Calculated properties

crystal & symmetry & theory & hole Fröhlich coupling constant & Frohlich parameter (electron) \\
\hline
beta-FeSi$_2$ & - & r²SCAN & 0.18 & 0.81 \\
ordered Ga$_{0.25}$Al$_{0.75}$N & Cm & r²SCAN & 1.6 & 0.64 \\
ordered Hf$_{0.25}$Zr$_{0.75}$O$_2$ & P1 & r²SCAN & 3.3 & 3.5 \\
Zn2SeS & P3m1 & r²SCAN & 0.97 & 0.46 \\
NiAs-type BaO & P6$_3$/mmc & r²SCAN & 3.3 & 2.5 \\
ordered GaSb$_{0.25}$As$_{0.75}$ & P$\bar{4}$3m & r²SCAN & 0.11 & 0.038 \\
ordered Hf$_{0.75}$Zr$_{0.25}$O$_2$ & P1 & r²SCAN & 3.3 & 3.3 \\
2H-WS$_2$ & P6$_3$/mmc & r²SCAN & 0.0027 & 0.0024 \\